Calculated properties

compound	space group	functional	remark	result
orthorhombic MnFeCo₂	Immm	DFT (LDA)	another spin order may be lower	magnetic moment 8.17 μB per formula unit
tetragonal Sr₂RuMnO₆	I4/m	DFT-r2SCAN	other calculations of this phase find no net moment	net magnetic moment 1.0 μB per formula unit